orthorhombic BiAuNa₂ (Cmcm, #63) by r²SCAN+rVV10 → mean Bader basin volume (Na) 10.6 Å³, mean Bader basin volume (Au) 34.5 Å³, mean Bader basin volume (Bi) 48.3 Å³
orthorhombic ZnSeO₃(001) slab (Pnma, #62) by r²SCAN+rVV10 → surface ionization energy 6.9 eV
CaZrPt (P4/nmm) by DFT-r2SCAN → bulk modulus 72 GPa
tetragonal GaAuV (P4/nmm, #129) by r²SCAN + spin-orbit coupling → orbital moments (spins along c, V) -0.013 μB, orbital moments (spins along a, V) -0.025 μB
orthorhombic Pd₅Co₂Fe (Cmmm, #65) by PBEsol+DMFT → largest lasting moment of a d shell in the paramagnet 2.904 μB, largest instantaneous moment of a d shell 3.022 μB
trigonal TaTi₃Ge₂ (P3̄m1, #164) by WC → density of states within about 0.2 eV of the Fermi level 0.632 states/eV per atom
trigonal VMgAgCl₆ (P3̄1c, #163) by r²SCAN+U → field gradient Vzz (Ag) -1.56 ×10²¹ V/m², field gradient's asymmetry (Ag) 0.01, field gradient Vzz (Mg) 0.20 ×10²¹ V/m², field gradient's asymmetry (Mg) 0.00, quadrupole coupling size (Mg) 0.983 MHz, highest NQR line (Mg) 0.295 MHz
NaZnSiO3(OH) (P212121) by DFT-r2SCAN → mean on site force constant (Na) 40 N/m, mean on site force constant (Zn) 197 N/m, mean on site force constant (H) 200 N/m, mean on site force constant (Si) 746 N/m, mean on site force constant (O) 325 N/m
monoclinic CdCu₂GeSeS₃ (Cm, #8), holes by r²SCAN + spin-orbit coupling (remark: The undoped crystal's own electrons and holes change the coefficient by 10 μV/K or more up to 10¹⁸ per cm³ at 600 K and up to 10¹⁹ at 900 K, and the second set's often at heavier doping and lower temperature too. Those values, of which some even have their sign reversed, hang on the gap, and on giving electrons and holes the same relaxation time. r2SCAN usually makes a gap too narrow. HSE06 gives these bands a gap of 1.40 eV) → Seebeck coefficient at 300 K (doping 1e+18 per cm³) 601 μV/K, Seebeck coefficient at 300 K (doping 1e+19 per cm³) 404 μV/K, Seebeck coefficient at 300 K (doping 1e+20 per cm³) 217 μV/K, Seebeck coefficient at 300 K (doping 1e+21 per cm³) 75 μV/K
orthorhombic Co₂Sr₃O₅Cl₂ (Imm2, #44) by r²SCAN+U → rms displacement along one axis at 298 K (Sr) 0.092 Å, rms displacement along one axis at 298 K (Co) 0.078 Å, rms displacement along one axis at 298 K (O) 0.099 Å, rms displacement along one axis at 298 K (Cl) 0.104 Å
orthorhombic Al₂PbO₄(120) slab (Ama2, #40), top layer a half layer of O, then O and Al by DFT-r2SCAN → outer atoms move out from slab middle (O) -0.12 Å
Ni₀.₅Zn₀.₅TiO₃ (R3̄, #148), statistically disordered mixed crystal by r²SCAN+U → mean sizes of spin moments in atomic spheres (Ni) 1.70 μB